At the vdW-DF2 level, Ag3Al5 [P2/m] shows a volume of the conventional unit cell (8 atoms) of 147.4 Å³.
According to r2SCAN+rVV10, Sn3 Sr1 Te4 [Cmmm] has a volume of the conventional unit cell (16 atoms) of 533.9 Å³.
At the SevenNet-l3i5 (machine-learned potential) level, Al3 Ni1 Pt2 [R3m] shows a volume of the conventional unit cell (hexagonal axes, 18 atoms) of 306.2 Å³.
According to r²SCAN, Li5 Nb1 O4 [P-1] has a volume of the conventional unit cell of 761.6 Å³ and a number of atoms in the cell of 80.
According to r²SCAN, rhombohedral Bi [R-3m] has a volume of the conventional unit cell (hexagonal axes) of 219.5 Å³ and a number of atoms in the cell of 6.
According to r²SCAN, monoclinic yttrium orthoborate has a volume of the conventional unit cell of 654.0 Å³ and a number of formula units Z of 12.
According to PET-OMat-S (machine-learned potential), N8 Pb3 Si3 [P-6] has a volume of the conventional unit cell (14 atoms) of 197.6 Å³.
At the HSE06+D3 level, Ag2 In2 S3 Te1 [C2] shows a volume of the conventional unit cell of 409.6 Å³ and a number of formula units Z of 2.
At the MACE-MPA-0 (machine-learned potential) level, Ni1 P1 Rh1 [P4/nmm] shows a volume of the conventional unit cell of 72.55 Å³ and a number of atoms in the cell of 6.
At the MACE-MPA-0 (machine-learned potential) level, high quartz (silicon(IV) oxide) shows a volume of the conventional unit cell (Z = 3) of 125.9 Å³ and a volume per atom of 13.98 Å³.
At the r2SCAN+D3(BJ) level, C10H9NO2 [P21] shows a volume of the conventional unit cell (44 atoms) of 415.1 Å³ and a volume per atom of 9.435 Å³.
At the rVV10 level, C7H8S [P21] shows a volume of the conventional unit cell of 325.4 Å³, a number of formula units Z of 2 and a volume per atom of 10.17 Å³.
According to PET-OMAD-S (machine-learned potential), lithium metatantalate [P6322] has a volume of the conventional unit cell of 97.59 Å³ and a number of atoms in the cell of 10.
At the r²SCAN level, Y2Cu6Al [P-3m1] shows a volume of the conventional unit cell of 143.2 Å³ and a number of formula units Z of 1.
At the Stillinger-Weber (force field) level, Cd2 Te5 Zn3 [I-4m2] shows a volume of the conventional unit cell of 610.2 Å³ and a number of formula units Z of 2.
According to MACE-MPA-0 (machine-learned potential), Bi1 Nb1 O6 Pb2 [P4/mmm] has a volume of the conventional unit cell (Z = 1) of 156.7 Å³.
At the r²SCAN level, cubic Laves phase ZrZn2 shows a volume of the conventional unit cell (Z = 8) of 395.3 Å³.
At the PBEsol level, CoVO4 [Cmmm] shows a volume of the conventional unit cell of 107.8 Å³ and a number of formula units Z of 2.
At the MACE-MPA-0 (machine-learned potential) level, LaYSe3 [P3m1] shows a volume of the conventional unit cell (5 atoms) of 144.6 Å³.
According to PET-OMat-S (machine-learned potential), C2 Ge5 Si1 [R3m] has a volume of the conventional unit cell (hexagonal axes) of 411.6 Å³ and a number of formula units Z of 3.
According to PBEsol, S2 Se2 Te3 Zn7 [C2/m] has a volume of the conventional unit cell of 550.4 Å³, a number of formula units Z of 2 and a volume per atom of 19.66 Å³.
According to r²SCAN, Br8 Hf1 Zr1 [P2] has a volume of the conventional unit cell (10 atoms) of 346.8 Å³ and a volume per atom of 34.68 Å³.
According to r²SCAN, Hf6 O1 [P-31c] has a volume of the conventional unit cell of 271.9 Å³ and a number of atoms in the cell of 14.
At the r2SCAN+rVV10 level, Be3 Te4 Zn1 [P-43m] shows a volume of the conventional unit cell (8 atoms) of 190.5 Å³.
At the r²SCAN level, Ag3 Al2 Zn1 [Imma] shows a volume of the conventional unit cell (Z = 4) of 384.5 Å³.
At the MACE-MPA-0 (machine-learned potential) level, C1 Ga2 O1 [P3m1] shows a volume of the conventional unit cell (4 atoms) of 50.74 Å³.
At the PBEsol level, Cd2 Te3 Zn1 [Cmc21] shows a volume of the conventional unit cell (Z = 4) of 769.6 Å³.
At the SevenNet-0 (machine-learned potential) level, Ag1 Al1 Cd2 S4 [Aem2] shows a volume of the conventional unit cell (Z = 4) of 767.8 Å³.
According to r²SCAN, hafnium zirconate [Cmmm] has a volume of the conventional unit cell (12 atoms) of 151.7 Å³.
At the r²SCAN level, Al5 Pd3 Sr1 [Cmcm] shows a volume of the conventional unit cell (Z = 4) of 677.5 Å³.
At the PBE level, Ge2 N8 Si1 Sn3 [Pm] shows a volume of the conventional unit cell of 202.5 Å³, a number of formula units Z of 1 and a volume per atom of 14.47 Å³.
At the r²SCAN level, Ga1 Ge1 H1 La1 [P3m1] shows a volume of the conventional unit cell of 72.48 Å³, a number of formula units Z of 1 and a volume per atom of 18.12 Å³.